Computed values

* ZnSe1−xTex (x = 0.1875)/ZnxCd1−xS (x = 0.375), (001) orientation, at the in-plane lattice constant of GaAs: HSE06 with spin–orbit coupling conduction band step from ZnSe0.8125Te0.1875 to Zn0.375Cd0.625S -0.580 eV, valence band step from Zn0.375Cd0.625S to ZnSe0.8125Te0.1875 1.004 eV, computed E_g(ZnSe0.8125Te0.1875) 2.006 eV, computed E_g(Zn0.375Cd0.625S) 2.430 eV
* In2GaAl2As5 (space group Imm2): mTASK orientationally averaged effective hole mass (harmonic average) 0.208 m_e
* Cr2BaP2 (space group No. 139): DFT-r2SCAN abs. cross section per particle volume (small sphere in water, 400–700 nm) 16 μm²/μm³, abs. cross section per particle volume (small sphere in water, 700–1350 nm) 13 μm²/μm³
* Y4GeO8 (space group No. 62): DFT-r2SCAN elastic tensor component C44 52.4 GPa, elastic tensor component C55 58.8 GPa, elastic tensor component C66 66.4 GPa
* Chinese purple (BaCuSi2O6) (space group No. 142): r²SCAN+U electron occupation of the 2p subshell per oxygen atom 5.2, centre of gravity of the occupied O 2p states with respect to the top of the valence band -2.98 eV
* La4O4Se2S (space group No. 38), at 600 K: DFT-r2SCAN percentage ratio of third-order to harmonic forces under classical thermal sampling 22, percentage contribution of four-phonon processes to the scattering of heat-carrying phonons 11, percentage contribution of tunneling to thermal conductivity 15
* Cmcm CaPtO3(110) on F-43m CdSe(110): r²SCAN+rVV10 with HSE06 band edges valence band step from CdSe to CaPtO3 0.31 eV, conduction band step from CdSe to CaPtO3 2.03 eV
* SrNbB2O6 (space group No. 2): DFT-r2SCAN average Bader charge of Sr 1.70 e, average Bader charge of Nb 2.59 e, average Bader charge of B 2.42 e, average Bader charge of O -1.52 e